DFT-r2SCAN run on TaRhCu4 (F-43m, No. 216) finished: unit cell volume (24 atoms) = 301.7 Å³
MACE-MPA-0 (machine-learned potential) run on Zr4Cr (R-3m, No. 166) finished: unit cell volume (hexagonal axes) = 311.4 Å³, number of atoms in the cell = 15
DFT-PBEsol run on YCo2B2 (I4/mmm, No. 139) finished: unit cell volume (Z = 2) = 114.4 Å³
r²SCAN+rVV10 run on Bi2NbO5 (P2_1/c, No. 14) finished: unit cell volume (64 atoms) = 939.5 Å³, volume per atom = 14.68 Å³
WC run on TaVCN (P-6m2, No. 187) finished: unit cell volume (Z = 1) = 46.17 Å³
TM run on ScIn2AlN4 (P2/m, No. 10) finished: unit cell volume (8 atoms) = 90.41 Å³, volume per atom = 11.30 Å³
DFT-PBEsol run on Li4Mn4PAs3 (P4mm, No. 99) finished: unit cell volume = 180.5 Å³, number of formula units Z = 1
DFT-PBEsol run on Pb4SnSe3Te2 (I4mm) finished: unit cell volume (20 atoms) = 602.8 Å³
DFT-r2SCAN run on Ge2Nb2O7 (P21) finished: unit cell volume (Z = 4) = 602.8 Å³, volume per atom = 13.70 Å³
DFT (LDA) run on Sn2GeC7 (Imm2, No. 44) finished: unit cell volume (20 atoms) = 219.5 Å³
r²SCAN+rVV10 run on CaSn2Cl6 (P42/mnm) finished: unit cell volume = 543.6 Å³, number of formula units Z = 2
HSEsol run on MgZn5O6 (P-3m1, No. 164) finished: unit cell volume (Z = 1) = 113.6 Å³
r²SCAN+rVV10 run on LaRh (Cmcm, No. 63) finished: unit cell volume = 185.5 Å³, number of atoms in the cell = 8, volume per atom = 23.19 Å³
DFT-r2SCAN run on Hf2CoCuSn2 (P3m1, No. 156) finished: unit cell volume = 109.4 Å³, number of formula units Z = 1
DFT-PBEsol run on GeSiO4 (Cmmm, No. 65) finished: unit cell volume (12 atoms) = 103.0 Å³
r²SCAN+rVV10 run on TlBaScBr6 (P2_1, No. 4) finished: unit cell volume (18 atoms) = 580.5 Å³, volume per atom = 32.25 Å³
AM05 run on LaPd2Ga (R-3m) finished: unit cell volume (hexagonal axes) = 240.7 Å³, number of atoms in the cell = 12
r²SCAN+rVV10 run on Li4ZnAs2 (R3m, No. 160) finished: unit cell volume (hexagonal axes, 21 atoms) = 322.3 Å³
LAK run on La3CuAl3Si2 (P-62m, No. 189) finished: unit cell volume (9 atoms) = 204.1 Å³
DFT-PBE run on W2IrAg (Pmm2) finished: unit cell volume (Z = 1) = 62.73 Å³, volume per atom = 15.68 Å³
SevenNet-l3i5+D3(BJ) (machine-learned potential) run on MnFe2Al (R-3m) finished: unit cell volume (hexagonal axes, Z = 3) = 133.5 Å³
DFT-PBEsol run on SrCaS4 (P2/c, No. 13) finished: unit cell volume (12 atoms) = 285.0 Å³, volume per atom = 23.75 Å³
MACE-MPA-0 (machine-learned potential) run on CuZrP2 (P4/nmm, No. 129) finished: unit cell volume (Z = 2) = 120.1 Å³
DFT-PBE run on Ag2SeS4 (C2) finished: unit cell volume = 380.9 Å³, number of atoms in the cell = 14, volume per atom = 27.21 Å³